Simulation summary

formula  symmetry  theory  result
perovskite potassium zinc fluoride  -  DFT (r2SCAN)  NN Zn–F separation 2.02 Å; NN K–F separation 2.86 Å
Cu8 In1 Mg3  R3m  DFT (r2SCAN)  NN Cu–Cu separation 2.45 Å; NN Mg–Cu separation 2.87 Å; NN Cu–In separation 2.89 Å
Bi1 Cu1 Ni1 Se3  P2₁2₁2₁  DFT (r2SCAN)  NN Ni–Se separation 2.34 Å; NN Cu–Se separation 2.37 Å; NN Bi–Se separation 2.76 Å
Au2 Sb1 Sc5  I4/mcm  DFT (r2SCAN)  NN Sc–Au separation 2.81 Å; NN Sc–Sb separation 3.02 Å